DFT results

- Ge2 I6 Na1 Rb1 (P1): r2SCAN volume of the unit cell 804.6 Å³, number of atoms in the cell 20, volume per atom 40.23 Å³
- Ga2 In2 S3 Te3 (Cm): LDA unit-cell volume 510.3 Å³, number of formula units Z 2
- Ga2 P2 Sr1 (R-3m): PBEsol unit cell volume (hexagonal axes) 328.7 Å³, number of formula units Z 3, volume per atom 21.91 Å³
- In1 O1 P1 S3 (P1): LDA unit-cell volume (6 atoms) 126.8 Å³
- Ba1 O5 Pd1 Tb2 (P4/mbm): PBEsol unit cell volume 247.0 Å³, number of formula units Z 2
- CsCl-type MgAu: r2SCAN unit cell volume 34.86 Å³, number of atoms in the cell 2
- Sc5CuSe6S2 (R3m): PBEsol unit cell volume (hexagonal axes, 42 atoms) 951.8 Å³
- Lu4 Pd3 (I4/mmm): r2SCAN conventional cell volume (Z = 2) 301.3 Å³
- Sn2GeSi2 (R-3m): HISS unit cell volume (hexagonal axes) 771.3 Å³, number of formula units Z 6
- CaMo2O4 (I-4m2): HSE06 unit cell volume (Z = 4) 337.1 Å³, volume per atom 12.04 Å³
- Ga2 O3 (P63/mmc): PBEsol unit-cell volume (Z = 2) 102.6 Å³
- Cd2 Ge1 O10 Si3 (P-1): r2SCAN cell volume 166.3 Å³, number of atoms in the cell 16